CuSn2 (space group Fm-3m) was studied in vdW-DF2, where its unit cell volume equals 314.1 Å³ and its number of formula units Z equals 4.